Compound, Space group, Method, Result
Zr₉C, P3̄m1, DFT-r2SCAN, unit cell volume 1739 Å³; number of atoms in the cell 80; volume per atom 21.74 Å³
Ru₃RhNiAl₅, P4mm, r2SCAN+rVV10, unit cell volume 128.9 Å³; number of atoms in the cell 10
GaAlTe₃, C2/m, DFT-PBEsol, conventional cell volume (Z = 4) 564.3 Å³
Au5In, P-6m2, DFT-HSE06, unit cell volume 110.3 Å³; number of formula units Z 1
Rb₂Au₃In, Pmma, DFT-r2SCAN, cell volume (Z = 2) 347.4 Å³
lanthanum monogermanide (LaGe), Cmcm, DFT-r2SCAN, cell volume V 216.2 Å³; number of formula units Z 4
NbPd₂, Immm, TM, unit cell volume 92.47 Å³; number of atoms in the cell 6
BaMg2RhH8, P-3m1, DFT-r2SCAN, cell volume V (Z = 1) 132.1 Å³
RuInO4, P21/c, DFT-r2SCAN, volume of the conventional unit cell 141.9 Å³; number of atoms in the cell 12
Y₂InGaO₆, R3, DFT-PBEsol, "cell volume (hexagonal axes, 30 atoms) 381.6 Å³"
NaPtAgGe2, I-4m2, PBEsol+U, unit cell volume 192.8 Å³; number of atoms in the cell 10
TiCu2Ga, Fm-3m, PET-OMat-S (machine-learned potential), unit cell volume 217.8 Å³; number of atoms in the cell 16
Cs₂Cu₃InS₄, C222, DFT-r2SCAN, cell volume V 465.4 Å³; number of atoms in the cell 20
lithium thioindate (LiInS₂), Pmn2₁, DFT-PBEsol, cell volume 180.1 Å³; number of formula units Z 2
Pb₂BiTaO₆, P4/mmm, DFT-PBE, unit cell volume 157.2 Å³; number of formula units Z 1
Y₆FeSb₂, P6̄2m, DFT-PBEsol, cell volume V (9 atoms) 232.8 Å³